CdSe (cadmium selenide) in P6_3mc, No. 186, (10-10) surface, top layer CdSe, then Cd2Se2 | r2SCAN+rVV10 | calculated band gap at the surface 0.74 eV
(010) Pr6RuBr10 surface in P-1, No. 2, top layer Br, then Br and Pr | r2SCAN+rVV10 (remark: 4f levels left out) | calculated band gap at the surface 0.33 eV
(010) Na2TiCl4 surface in Pbam, No. 55, top layer Cl, then Na | r2SCAN+U | calculated band gap at the surface 2.32 eV
(20-3) SrP3 surface in C2/m, No. 12, top layer SrP5, then SrP | r2SCAN meta-GGA | calculated band gap at the surface 0.00 eV